{"compound": "CsMnVO4", "space_group": "R-3", "method": "a learned potential, harmonic, on a structure that the potential relaxed and DFT didn't", "upper-to-lower edge frequency ratio of the lowest phonon band gap (machine-learning potential, 1 if no gap)": 1.02, "EZP (ML potential) [meV/atom]": 61.6, "harmonic lattice entropy at 298 K from ML force field phonons [J/(mol K)]": 169.4}
{"compound": "trigonal BiIn₅Au₂Ni₂", "space_group": "P3m1, #156", "method": "PBEsol+DMFT", "electronic heat capacity coefficient [mJ/(mol K²)]": 13.05}
{"compound": "amorphous H50N18Si17C15 at 1.943 g/cm³", "method": "r2SCAN+rVV10", "remark": "a learned potential made the glass", "vibrational entropy at 300 K [k_B per atom]": 1.052, "phonon zero-point energy [meV/atom]": 204}
{"compound": "cubic Pt₄RuTa", "space_group": "F4̄3m, #216", "method": "PBEsol+DMFT", "electronic heat capacity coefficient [mJ/(mol K²)]": 30.078}
{"compound": "rhombohedral Ga₃Dy", "space_group": "R3̄m, #166", "method": "r²SCAN", "E above hull [meV/atom]": 10, "density of states at the Fermi level [per eV per atom]": 0.27, "bare Sommerfeld coefficient [mJ/(mol K²)]": 2.52, "theoretical density [g/cm³]": 8.17}
{"compound": "orthorhombic chromium phosphide (CrP)", "space_group": "Pnma, #62", "measured": "density = 5.49 g/cm³ (X-ray)", "method": "r²SCAN", "E above hull [meV/atom]": 0.0, "cohesive energy Ec [eV per atom]": 4.01, "density of states at the Fermi level [per eV per atom]": 0.21, "bare Sommerfeld coefficient [mJ/(mol K²)]": 0.98, "theoretical density [g/cm³]": 4.95}
{"compound": "rhombohedral ordered LaMg₁.₅Zn₁.₅", "space_group": "R3m, #160", "method": "r²SCAN", "E above hull [meV/atom]": 9, "cohesive energy Ec [eV per atom]": 2.46, "density of states at the Fermi level [per eV per atom]": 0.41, "bare Sommerfeld coefficient [mJ/(mol K²)]": 3.88, "theoretical density [g/cm³]": 4.94}
{"compound": "cubic AlMgF₆", "space_group": "Fm3̄m, #225", "method": "r²SCAN", "E above hull [meV/atom]": 119, "cohesive energy Ec [eV per atom]": 4.58, "density of states at the Fermi level [per eV per atom]": 0.62, "bare Sommerfeld coefficient [mJ/(mol K²)]": 11.60, "theoretical density [g/cm³]": 2.60}
{"compound": "orthorhombic In₄CuIrSc₂", "space_group": "Amm2, #38", "method": "r²SCAN", "E above hull [meV/atom]": 51, "cohesive energy Ec [eV per atom]": 4.04, "density of states at the Fermi level [per eV per atom]": 0.39, "bare Sommerfeld coefficient [mJ/(mol K²)]": 7.36, "theoretical density [g/cm³]": 8.37, "DFT+SOC formation energy [eV per atom]": -0.460}
{"compound": "tetragonal Ir₄LaSi₂", "space_group": "P4₂/mnm, #136", "method": "r²SCAN", "E above hull [meV/atom]": 95, "cohesive energy Ec [eV per atom]": 6.77, "density of states at the Fermi level [per eV per atom]": 0.46, "bare Sommerfeld coefficient [mJ/(mol K²)]": 7.56, "theoretical density [g/cm³]": 14.06, "DFT+SOC formation energy [eV per atom]": -0.793}
{"compound": "rhombohedral Ni₅Mg₃O₈", "space_group": "R3̄m, #166", "method": "r2SCAN+U", "Cv (T = 50 K) [J/(mol K)]": 18, "Cv (T = 100 K) [J/(mol K)]": 96, "Cv (T = 200 K) [J/(mol K)]": 242, "Cv (T = 298 K) [J/(mol K)]": 312, "Cv (T = 600 K) [J/(mol K)]": 374, "Cv (T = 1000 K) [J/(mol K)]": 390}
{"compound": "rhombohedral SnCoH₆", "space_group": "R3̄, #148", "method": "PBEsol+DMFT", "electronic heat capacity coefficient [mJ/(mol K²)]": 2.944}
{"compound": "trigonal Sn₂InAu₂Si₃", "space_group": "P3̄m1, #164", "method": "PET-MAD, harmonic, at constant volume, on a structure that the potential relaxed and DFT didn't", "harmonic phonon heat capacity at 298 K calculated with a machine-learned potential [J/(mol K)]": 182.4}
{"compound": "trigonal Pt₃NbS₈", "space_group": "P3̄m1, #164", "method": "PBEsol+DMFT", "electronic heat capacity coefficient [mJ/(mol K²)]": 7.56}
{"compound": "non-crystalline SiO₂-B₂O₃ (molar ratio 86.4:13.6)", "method": "r2SCAN+rVV10", "remark": "a learned potential made the glass", "vibrational entropy at 300 K [k_B per atom]": 1.65, "phonon zero-point energy [meV/atom]": 110}
{"compound": "tetragonal PdFeZr₂Sb₂", "space_group": "I4̄2d, #122", "method": "r²SCAN", "Cv (T = 50 K) [J/(mol K)]": 36.0, "Cv (T = 100 K) [J/(mol K)]": 93.0, "Cv (T = 200 K) [J/(mol K)]": 130.8, "Cv (T = 298 K) [J/(mol K)]": 141.0, "Cv (T = 600 K) [J/(mol K)]": 147.6, "Cv (T = 1000 K) [J/(mol K)]": 148.8}
{"compound": "rhombohedral ZnPt₆Y₂B", "space_group": "R3̄m, #166", "method": "r²SCAN", "E above hull [meV/atom]": 53, "cohesive energy Ec [eV per atom]": 5.95, "density of states at the Fermi level [per eV per atom]": 0.34, "bare Sommerfeld coefficient [mJ/(mol K²)]": 8.1, "theoretical density [g/cm³]": 13.52, "DFT+SOC formation energy [eV per atom]": -0.920}
{"compound": "cubic Co₂LiGe", "space_group": "Fm3̄m, #225", "method": "r²SCAN", "E above hull [meV/atom]": 95, "cohesive energy Ec [eV per atom]": 3.80, "density of states at the Fermi level [per eV per atom]": 0.33, "bare Sommerfeld coefficient [mJ/(mol K²)]": 3.16, "theoretical density [g/cm³]": 7.61}
{"compound": "tetragonal sodium tetrachloropalladate (Na₂PdCl₄)", "space_group": "P4/ncc, #130", "method": "r²SCAN", "vib. entropy (50 K) [J/(mol K)]": 34.3, "vib. entropy (100 K) [J/(mol K)]": 93.1, "vib. entropy (200 K) [J/(mol K)]": 186.2, "vib. entropy (298 K) [J/(mol K)]": 249.9, "vib. entropy (600 K) [J/(mol K)]": 367.5, "vib. entropy (1000 K) [J/(mol K)]": 455.7}
{"compound": "NdCo2Cd", "space_group": "Pmma", "method": "PBEsol+DMFT", "electronic heat capacity coefficient [mJ/(mol K²)]": 50.16}
{"compound": "tetragonal AgPt₂La₂", "space_group": "P4/mbm, #127", "method": "r²SCAN", "E above hull [meV/atom]": 20, "cohesive energy Ec [eV per atom]": 5.42, "density of states at the Fermi level [per eV per atom]": 0.69, "bare Sommerfeld coefficient [mJ/(mol K²)]": 8.10, "theoretical density [g/cm³]": 10.63, "DFT+SOC formation energy [eV per atom]": -0.962}
{"compound": "orthorhombic CoHfB₃", "space_group": "Cmcm, #63", "method": "PBEsol+DMFT", "electronic heat capacity coefficient [mJ/(mol K²)]": 2.345}
{"compound": "rhombohedral Bi₃Sn₄", "space_group": "R3̄m, #166", "method": "r2SCAN+rVV10", "E above hull [meV/atom]": 79, "cohesive energy Ec [eV per atom]": 2.99, "density of states at the Fermi level [per eV per atom]": 0.42, "bare Sommerfeld coefficient [mJ/(mol K²)]": 7.00, "theoretical density [g/cm³]": 8.51, "DFT+SOC formation energy [eV per atom]": 0.093}
{"compound": "orthorhombic GaZr₃O", "space_group": "Cmcm, #63", "method": "r²SCAN", "vib. entropy (50 K) [J/(mol K)]": 8.5, "vib. entropy (100 K) [J/(mol K)]": 38.5, "vib. entropy (200 K) [J/(mol K)]": 97.5, "vib. entropy (298 K) [J/(mol K)]": 140.5, "vib. entropy (600 K) [J/(mol K)]": 223.0, "vib. entropy (1000 K) [J/(mol K)]": 285.5}
{"compound": "tetragonal Al₃Pt₁₂Mn", "space_group": "P4/mmm, #123", "method": "r²SCAN", "E above hull [meV/atom]": 17, "cohesive energy Ec [eV per atom]": 5.80, "density of states at the Fermi level [per eV per atom]": 0.74, "bare Sommerfeld coefficient [mJ/(mol K²)]": 27.8, "theoretical density [g/cm³]": 17.4, "DFT+SOC formation energy [eV per atom]": -0.638}
{"compound": "tetragonal In₂ZnTi₃", "space_group": "P4/mmm, #123", "method": "PBEsol+DMFT", "electronic heat capacity coefficient [mJ/(mol K²)]": 22.866}
{"compound": "tetragonal PdCu₄S₄", "space_group": "I4̄2m, #121", "method": "r²SCAN", "E above hull [meV/atom]": 110, "cohesive energy Ec [eV per atom]": 3.71, "density of states at the Fermi level [per eV per atom]": 0.65, "bare Sommerfeld coefficient [mJ/(mol K²)]": 13.86, "theoretical density [g/cm³]": 5.35}
{"compound": "orthorhombic In₂ZnIr₂NiZr₃", "space_group": "Amm2, #38", "method": "r²SCAN", "E above hull [meV/atom]": 2, "cohesive energy Ec [eV per atom]": 5.38, "density of states at the Fermi level [per eV per atom]": 0.63, "bare Sommerfeld coefficient [mJ/(mol K²)]": 13.32, "theoretical density [g/cm³]": 10.47, "DFT+SOC formation energy [eV per atom]": -0.690}
{"compound": "VFe6Al5", "space_group": "C2/m", "method": "r²SCAN", "E above hull [meV/atom]": 72, "cohesive energy Ec [eV per atom]": 4.40, "density of states at the Fermi level [per eV per atom]": 0.43, "bare Sommerfeld coefficient [mJ/(mol K²)]": 12.1, "theoretical density [g/cm³]": 5.93}
{"compound": "IrBi2", "space_group": "Pnnm", "method": "r2SCAN+rVV10", "E above hull [meV/atom]": 26, "cohesive energy Ec [eV per atom]": 4.26, "density of states at the Fermi level [per eV per atom]": 0.36, "bare Sommerfeld coefficient [mJ/(mol K²)]": 2.55, "theoretical density [g/cm³]": 13.5, "DFT+SOC formation energy [eV per atom]": 0.028}
{"compound": "tetragonal Sn₃Ru₄Nb", "space_group": "I4/mmm, #139", "method": "r²SCAN", "E above hull [meV/atom]": 58, "cohesive energy Ec [eV per atom]": 5.35, "density of states at the Fermi level [per eV per atom]": 0.32, "bare Sommerfeld coefficient [mJ/(mol K²)]": 6.00, "theoretical density [g/cm³]": 10.87, "DFT+SOC formation energy [eV per atom]": -0.169}
{"compound": "tetragonal Ir₅Ru₄Ni", "space_group": "P4/mmm, #123", "method": "r²SCAN", "E above hull [meV/atom]": 26, "cohesive energy Ec [eV per atom]": 6.57, "density of states at the Fermi level [per eV per atom]": 0.97, "bare Sommerfeld coefficient [mJ/(mol K²)]": 22.8, "theoretical density [g/cm³]": 17.41, "DFT+SOC formation energy [eV per atom]": -0.027}